HfZrAg (P4/mmm) / DFT (LDA) (remark: doubtful: it includes the strain energy of another functional's geometry) / formation energy -0.12 eV per atom
Mg6PdIn2 (P-62m) / DFT-r2SCAN / formation energy -0.28 eV per atom